Simulation summary

Crystal & Space group & Theory & Result \\
\hline
PtTe5 & P2/m & LDA & atomic volume 27.6 Å³/atom \\
Zn2AsN3 & Cmc21 & r²SCAN & B$_{0}$ 170 GPa \\
W$_{2}$AlC & P6$_{3}$/mmc & r²SCAN & D$_{calc}$ 12.83 g/cm^3; avg. NN distance r$_{NN}$ 2.286 Å; lattice parameter a 2.982 Å; lattice constant c 13.68 Å; average nearest-neighbor distance at the 3-coordinate W site 2.123 Å \\
CrNi$_{3}$Pd$_{12}$ & P4/mmm & r²SCAN & net magnetization 0.17 μB per atom \\